- Ga₂Eu (#194): DFT (r2SCAN) volume of the unit cell 133.4 Å³, number of formula units Z 2, volume per atom 22.24 Å³
- AlBiPAs (#115): DFT (r2SCAN) volume of the unit cell 219.9 Å³, number of formula units Z 2
- Ga2Se5 (C2): vdW-DF3-opt2 volume of the unit cell (Z = 2) 344.8 Å³
- SnCdAg₂Te₃Se (#8): DFT (PBEsol) volume of the unit cell (16 atoms) 498.5 Å³, volume per atom 31.16 Å³
- ZnAg₂Mg₆ (#71): DFT (r2SCAN) volume of the unit cell 726.1 Å³, number of atoms in the cell 36
- Fe8As (I4/mmm): DFT (r2SCAN) volume of the unit cell (18 atoms) 219.1 Å³
- Pb₃Te₄ (#166): r2SCAN+rVV10 volume of the unit cell (hexagonal axes) 715.9 Å³, number of atoms in the cell 21, volume per atom 34.09 Å³
- Sn₃Cu₂SiN₄ (#8): r2SCAN+rVV10 volume of the unit cell 2904 Å³, number of formula units Z 16
- Al₆P₃AsSb₂ (#156): DFT (PBEsol) volume of the unit cell 282.5 Å³, number of atoms in the cell 12
- Pb₃Fe₂Mn (#65): PET-OMat-S (machine-learned potential) volume of the unit cell (Z = 2) 242.6 Å³
- cobalt(II) iodide (CoI₂) (#58): r2SCAN+U+rVV10 volume of the unit cell (6 atoms) 182.7 Å³, volume per atom 30.45 Å³
- LaBiO2Te (Cmcm): r2SCAN+rVV10 volume of the unit cell (Z = 4) 420.4 Å³
- Sn₂Ge₂STe₃ (#6): rev-vdW-DF2 volume of the unit cell (8 atoms) 225.7 Å³
- BaSe (R3m): PET-OMat-S (machine-learned potential) volume of the unit cell (hexagonal axes) 448.6 Å³, number of atoms in the cell 12, volume per atom 37.39 Å³
- Sn₂GeSi₃N₈ (#6): MACE-MPA-0 (machine-learned potential) volume of the unit cell 179.3 Å³, number of formula units Z 1
- CdTeO4 (P2/c): hybrid DFT (HSE06) volume of the unit cell (12 atoms) 153.5 Å³
- SrMn2Ge (P4/nmm): DFT (r2SCAN) volume of the unit cell (Z = 4) 351.2 Å³
- ScAlN2 (I41/amd): DFT (PBEsol) volume of the unit cell (16 atoms) 158.0 Å³, volume per atom 9.877 Å³
- Ti₂N₂O (#36): DFT (r2SCAN) volume of the unit cell 329.3 Å³, number of atoms in the cell 20, volume per atom 16.46 Å³
- HfSrAs₆ (#8): PET-MAD-S 1.6 (machine-learned potential) volume of the unit cell (Z = 2) 361.9 Å³, volume per atom 22.62 Å³
- C4H8N2O2S (P-1): rVV10 volume of the unit cell 315.8 Å³, number of atoms in the cell 34
- In₃IrBa₃ (#12): DFT (r2SCAN) volume of the unit cell (Z = 4) 966.6 Å³, volume per atom 34.52 Å³
- C₁₁H₂₄Cl₆Tl₂Te₂ (#2): rVV10 volume of the unit cell 1211 Å³, number of atoms in the cell 90
- IrSnNb₆ (#200): SCAN volume of the unit cell 140.4 Å³, number of atoms in the cell 8